According to r2SCAN with HSE06 band edges, In vacancy in CrVO4-type InPO4 (Cmcm) (in the growth that favours it most) (remark: further charges may be stable) has a formation energy with Fermi level in mid gap of 3.91 eV.
At the r2SCAN+U level, NiTi4(PO4)6 (R-3) shows a nearest neighbours (P–O) of 1.51 Å, a nearest neighbours (Ti–O) of 1.86 Å and a nearest neighbours (Ni–O) of 2.13 Å.
At the r2SCAN+rVV10 fit to orders, Monte Carlo level, CrSBr (P-3m1) shows an ordering temperature by the fit to orders of 315 K.
According to r2SCAN+rVV10, Cu3AsTe4 (102) (I-42m) has a work function of 5.14 eV.
At the DD-r2SCANH with spin-orbit coupling level, MgHgZn2Se4 (I-42m) shows a theoretical band gap of 2.21 eV.
At the r2SCAN level, Lu2(CN2)3 (R-3c) shows a vibrational free energy (50 K) of 108 meV/atom, a vibrational free energy (100 K) of 106 meV/atom, a vibrational free energy (200 K) of 96 meV/atom, a vibrational free energy (298 K) of 80 meV/atom, a vibrational free energy (600 K) of -1 meV/atom and a vibrational free energy (1000 K) of -158 meV/atom.
According to r2SCAN, the RuGa/H-terminated diamond(100) interface has an interface energy of 1.23 J/m².
At the r2SCAN+rVV10 level, Cs3CePa3Se8 (R-3m) shows a nearest neighbours (Pa–Se) of 2.91 Å, a nearest neighbours (Ce–Se) of 2.98 Å and a nearest neighbours (Cs–Se) of 3.58 Å.
At the EV93 level, Ca5CrSe6 (C2/m) shows a largest spin moment on one atom of 3.700 μB.
According to r2SCAN with HSE06 band edges, a native Li interstitial in LiCa7Ge3H3 (Pnma) (in the growth regime where the defect forms most readily) has a formation energy with Fermi level at valence band top (charge +1) of 0.25 eV and a formation energy with Fermi level at valence band top (charge 0) of 1.48 eV.
According to derived from AMSET without the carriers' screening of phonons (r2SCAN's bands fitted to HSE06's, with spin-orbit coupling), and from the phonons' Boltzmann equation (r2SCAN+rVV10), Cd4TeSe3 (Pmm2) has a peak figure of merit with electrons at 900 K for the lattice scaled from 300 K of 0.354.
At the r2SCAN level, NaInS2 (R-3m) shows a vibrational free energy (50 K) of 33 meV/atom, a vibrational free energy (100 K) of 30 meV/atom, a vibrational free energy (200 K) of 12 meV/atom, a vibrational free energy (298 K) of -16 meV/atom, a vibrational free energy (600 K) of -145 meV/atom and a vibrational free energy (1000 K) of -375 meV/atom.